DFT results

Task: estimate the DFT-PBE result for N₃TiZr₂ (P3̄m1, no. 164).
Answer: unit cell volume (Z = 1) 67.76 Å³ and volume per atom 11.29 Å³

Q: What does r2SCAN+rVV10 give for Bi₂Se₄V (C2/m, no. 12)?
A: The unit-cell volume (28 atoms) is 728.6 Å³ and the volume per atom is 26.02 Å³.

Task: estimate the hybrid DFT (HSE06) result for Ba₂BiLi₂Sb (Imma, no. 74).
Answer: cell volume (Z = 4) 760.4 Å³

Task: estimate the PET-OMat-S (machine-learned potential) result for CoHfIn₅ (P4/mmm, no. 123).
Answer: unit-cell volume (7 atoms) 149.2 Å³

Task: estimate the r2SCAN+rVV10 result for C₁₅H₁₁F₃N₂O₂Pd (Cc, no. 9).
Answer: cell volume V 1414 Å³ and number of atoms in the cell 136

Q: What does DFT (r2SCAN) give for MgPd₆Sb (P4/mmm, no. 123)?
A: The conventional cell volume (Z = 1) is 125.4 Å³ and the volume per atom is 15.68 Å³.

Q: What does DFT-PBEsol give for KSe₂Ti (R3m, no. 160)?
A: The volume of the unit cell (hexagonal axes, Z = 3) is 276.0 Å³ and the volume per atom is 23.00 Å³.

Task: estimate the DFT (r2SCAN) result for Nb3TaC3Si (P3m1).
Answer: unit cell volume (Z = 2) 200.4 Å³

Q: What does DFT (LDA) give for body-centered cubic K?
A: The volume of the unit cell (2 atoms) is 117.2 Å³ and the volume per atom is 58.59 Å³.

Q: What does r2SCAN+rVV10 give for Tl2GeTe5 (I4/mcm)?
A: The unit cell volume is 1044 Å³ and the number of atoms in the cell is 32.

Task: estimate the r2SCAN+U result for CrF₇Fe (Imma, no. 74).
Answer: cell volume 495.4 Å³, number of atoms in the cell 36 and volume per atom 13.76 Å³

Q: What does DFT-PBEsol give for AlGaSb₂ (R3m, no. 160)?
A: The unit cell volume (hexagonal axes) is 695.0 Å³ and the number of formula units Z is 6.